Crystal & Space group & Case & Functional & Median phonon MFP for thermal transport [nm] & Median v_g (heat carriers) [km/s] & Median lifetime of heat-carrying phonons [ps] \\
\hline
Cu2MnSiS4 & I-42m & at 300 K & DFT-r2SCAN & 130 & 2.7 & 40 \\